r²SCAN+rVV10 with HSE06 band edges run on ordered W₀.₅Mo₀.₅TeSe in P6̄m2, hexagonal, N replacing Se, in the growth that favours it most finished: formation energy (charge 0, Fermi level at VBM) = 1.96 eV, formation energy (charge -1, Fermi level at VBM) = 2.03 eV
r²SCAN with HSE06 band edges run on magnesium indium sulfide in Fd3̄m, cubic, S self-interstitial, in the growth that favours it most (remark: further charges may be stable) finished: formation energy (charge -2, Fermi level at VBM) = 7.36 eV
r²SCAN with HSE06 band edges run on Ag3BiO3 in I41, Pb on Bi's site, site 8b at 0.1 0.27 0.38, in equilibrium with the phases into which the crystal would decompose (remark: further charges may be stable) finished: formation energy (charge -1, Fermi level at VBM) = 1.48 eV
r²SCAN with HSE06 band edges run on strontium orthogermanate in P2₁/c, monoclinic, La replacing Sr, site 4e at 0.02 0.0 0.3, in the growth that favours it most finished: formation energy (charge +1, Fermi level at VBM) = -3.30 eV, formation energy (charge -1, Fermi level at VBM) = 6.00 eV
r²SCAN with HSE06 band edges run on K2NiF4-type Ca2GeO4 in I4/mmm, interstitial H, in the growth that favours it most finished: formation energy (charge +1, Fermi level at VBM) = -1.30 eV, formation energy (charge -1, Fermi level at VBM) = 5.65 eV
r²SCAN with HSE06 band edges run on Li₂Pt(IO₃)₆ in P3, trigonal, F replacing O, site 3d at 0.22 0.12 0.22, in equilibrium with the phases into which the crystal would decompose (remark: further charges may be stable) finished: formation energy (charge +1, Fermi level at VBM) = -0.96 eV
r²SCAN+rVV10 with HSE06 band edges run on 2H-molybdenum disulphide, Ni replacing Mo, in the growth that favours it most (remark: The perfect crystal gains by a distortion that a defect or a carrier set off in another calculation, so it is probably unstable at 0 K, and these numbers are for the undistorted form) finished: formation energy (charge +1, Fermi level at VBM) = 3.04 eV, formation energy (charge 0, Fermi level at VBM) = 3.07 eV, formation energy (charge -1, Fermi level at VBM) = 3.69 eV, formation energy (charge -2, Fermi level at VBM) = 4.91 eV, formation energy (charge -3, Fermi level at VBM) = 6.73 eV, formation energy (charge -4, Fermi level at VBM) = 8.68 eV
r²SCAN with HSE06 band edges run on TlAlGeS₃ in P2₁/m, monoclinic, antisite Al on the Ge sublattice, in the growth that favours it most (remark: further charges may be stable) finished: formation energy (charge +1, Fermi level at VBM) = 0.69 eV, formation energy (charge 0, Fermi level at VBM) = 1.22 eV, formation energy (charge -1, Fermi level at VBM) = 1.70 eV
r²SCAN with HSE06 band edges run on ilmenite-type magnesium metastannate in R3̄, rhombohedral, Li replacing Mg, in the growth that favours it most finished: formation energy (charge +1, Fermi level at VBM) = 1.45 eV, formation energy (charge 0, Fermi level at VBM) = 2.02 eV, formation energy (charge -1, Fermi level at VBM) = 3.44 eV
r²SCAN with HSE06 band edges run on epsilon-bismuth(III) oxide in Pccn, orthorhombic, interstitial Li, in the growth that favours it most finished: formation energy (charge +1, Fermi level at VBM) = -1.44 eV, formation energy (charge 0, Fermi level at VBM) = 1.82 eV
r²SCAN with HSE06 band edges run on AgNb3O8 in Ibam, Ag vacancy, in equilibrium with the phases into which the crystal would decompose (remark: further charges may be stable) finished: formation energy (charge -1, Fermi level at VBM) = 1.78 eV
r²SCAN with HSE06 band edges run on Zn₂VN₃ in Cmc2₁, orthorhombic, Li replacing Zn, in equilibrium with the phases into which the crystal would decompose finished: formation energy (charge +1, Fermi level at VBM) = 2.85 eV, formation energy (charge 0, Fermi level at VBM) = 2.21 eV, formation energy (charge -1, Fermi level at VBM) = 2.26 eV
r²SCAN+rVV10 with HSE06 band edges run on antifluorite sodium selenide in Fm3̄m, cubic, Na self-interstitial, in the growth that favours it most finished: formation energy (charge +1, Fermi level at VBM) = -2.22 eV, formation energy (charge 0, Fermi level at VBM) = 0.73 eV
r²SCAN with HSE06 band edges run on MgBeS₂ in I4̄2d, tetragonal, Fe replacing Mg, in the growth that favours it most (remark: further charges may be stable) finished: formation energy (charge +1, Fermi level at VBM) = -1.25 eV, formation energy (charge 0, Fermi level at VBM) = 0.14 eV, formation energy (charge -1, Fermi level at VBM) = 3.66 eV
r²SCAN with HSE06 band edges run on Ca3Zn3Te2O12 in Ia-3d, Zn on Ca's site, in the growth that favours it most finished: formation energy (charge +1, Fermi level at VBM) = 0.08 eV, formation energy (charge 0, Fermi level at VBM) = 0.91 eV
r²SCAN with HSE06 band edges run on CaAlSiO₄F in C2/c, monoclinic, missing O atom, site 8f at 0.2 0.43 0.91, in the growth that favours it most (remark: further charges may be stable) finished: formation energy (charge +2, Fermi level at VBM) = -5.75 eV, formation energy (charge +1, Fermi level at VBM) = -1.54 eV, formation energy (charge 0, Fermi level at VBM) = 2.02 eV
r²SCAN with HSE06 band edges run on CuMgVO4 in Cmcm, Zn on Cu's site, in the growth that favours it most (remark: further charges may be stable) finished: formation energy (charge +1, Fermi level at VBM) = -0.53 eV, formation energy (charge 0, Fermi level at VBM) = 1.10 eV
r²SCAN+rVV10 with HSE06 band edges run on HgIn₄As₄Se in R3m, rhombohedral, Sn replacing In, site 3a at 0 0 0.4, in the growth that favours it most (remark: Its formation energy is below zero at every Fermi level, so either the crystal takes up this defect in bulk, or a competing phase that would limit it isn't listed) finished: formation energy (charge +1, Fermi level at VBM) = -0.49 eV, formation energy (charge 0, Fermi level at VBM) = -0.19 eV
r²SCAN with HSE06 band edges run on Sr2CoTaO6 in Fm-3m, interstitial O, in the growth that favours it most (remark: further charges may be stable) finished: formation energy (charge 0, Fermi level at VBM) = 3.10 eV, formation energy (charge -1, Fermi level at VBM) = 6.10 eV, formation energy (charge -2, Fermi level at VBM) = 9.30 eV
r²SCAN with HSE06 band edges run on epsilon-indium(III) sulfide, N replacing S, in the growth that favours it most finished: formation energy (charge +3, Fermi level at VBM) = 0.68 eV, formation energy (charge +2, Fermi level at VBM) = 1.46 eV, formation energy (charge -1, Fermi level at VBM) = 4.12 eV
r²SCAN+rVV10 with HSE06 band edges run on Sr₆SeS₅ in C2/m, monoclinic, N replacing Se, in the growth that favours it most finished: formation energy (charge +1, Fermi level at VBM) = 0.79 eV, formation energy (charge 0, Fermi level at VBM) = 1.43 eV, formation energy (charge -1, Fermi level at VBM) = 3.13 eV
r²SCAN with HSE06 band edges run on cubic gallium(III) arsenide, interstitial Fe, in the growth that favours it most finished: formation energy (charge +1, Fermi level at VBM) = 1.75 eV, formation energy (charge 0, Fermi level at VBM) = 2.76 eV, formation energy (charge -1, Fermi level at VBM) = 5.09 eV
r²SCAN with HSE06 band edges run on Ba₄Nb₂TeO₁₂ in R3m, rhombohedral, Te self-interstitial, in the growth that favours it most (remark: further charges may be stable) finished: formation energy (charge +6, Fermi level at VBM) = -8.85 eV, formation energy (charge +5, Fermi level at VBM) = -6.35 eV
r²SCAN with HSE06 band edges run on sodium gallate in Pna2₁, orthorhombic, antisite Ga on the Na sublattice, in the growth that favours it most (remark: further charges may be stable) finished: formation energy (charge +2, Fermi level at VBM) = -5.10 eV, formation energy (charge +1, Fermi level at VBM) = -1.75 eV, formation energy (charge 0, Fermi level at VBM) = 1.63 eV